DFT results

Crystal & Symmetry & Theory & Result \\
\hline
MnV$_2$O$_4$ & P2$_1$/c & r2SCAN+U & unit cell volume 282.0 Å³; number of atoms in the cell 28 \\
zirconia & C2/m & PET-OMAD-S (machine-learned potential) & cell volume V 264.7 Å³; number of formula units Z 6; volume per atom 14.71 Å³ \\
D022 VPt$_3$ & I4/mmm & DFT-PBEsol & unit-cell volume (8 atoms) 114.9 Å³ \\
Sc$_2$MnRh$_3$ & Cmmm & PET-OMat-S (machine-learned potential) & cell volume V (Z = 2) 190.7 Å³ \\
RbYSTe & R3m & vdW-DF-cx & volume of the unit cell (hexagonal axes, 12 atoms) 372.6 Å³ \\
Sr$_2$CaSe$_3$ & P-3m1 & WC & conventional cell volume (6 atoms) 169.8 Å³ \\
Lu$_3$O$_4$Cl & Cm & DFT-r2SCAN & unit cell volume 237.9 Å³; number of atoms in the cell 16 \\
HfSSe & P63mc & rVV10 & cell volume V 147.0 Å³; number of formula units Z 2; volume per atom 24.50 Å³ \\